Simulation summary

Tm₂S₃ (thulium sesquisulfide) (P6₃/mcm)
functional: r²SCANh
remark: 4f moments left out
net spin moment: 0.00 μB per atom

Fe₂RuCa₃O₉ (P4/mmm)
functional: DFT-HSE06
calculated bandgap energy: 0.00 eV